First-principles data

r²SCAN predicts that Ba3Ga2Ge4 (I41/amd) has a net magnetic moment of 0.00 μB/formula unit. r²SCAN predicts that Zn2Th5As2N6 (R-3m) has a net magnetic moment of 0.00 μB/formula unit. DFT-LDA predicts that trigonal GeReS2Se2 (P3m1, trigonal) (remark: another spin order may be lower) has a net magnetic moment of 0.61 μB/formula unit. HSE03 predicts that trigonal Bi3RuAl2O9 (P-3m1, trigonal) (remark: another spin order may be lower) has a net magnetic moment of 1.00 μB/formula unit. r2SCAN+D4 predicts that monoclinic Hg3(HF2)F (C2/m, monoclinic) has a net magnetic moment of 0.00 μB/formula unit. GGA-PBEsol gives tetragonal Ti2MoCo (P4/mmm, tetragonal) a net magnetic moment of 0.33 μB/formula unit. r²SCAN gives rhombohedral Ca3LaO4 (R-3m, rhombohedral) a net magnetic moment of 0.00 μB/formula unit. GGA-PBEsol predicts that cubic Ti3Sb has a net magnetic moment of 0.00 μB/formula unit. r2SCAN+rVV10 gives KAg2VO4 (I-42d) a net magnetic moment of 0.00 μB/formula unit. r²SCAN predicts that orthorhombic CeNiPb (Pnma, orthorhombic) has a net magnetic moment of 0.00 μB/formula unit. r2SCAN+rVV10 gives orthorhombic TiRhAs (Pnma, orthorhombic) a net magnetic moment of 0.00 μB/formula unit. r²SCAN predicts that tetragonal Mn4Co3Ni (I4/mmm, tetragonal) has a net magnetic moment of 17.13 μB/formula unit.